Computed values

Q: What does r²SCAN+rVV10 give for WSn2SSe5 (space group P3m1)?
A: The unit cell volume (Z = 1) is 214.6 Å³.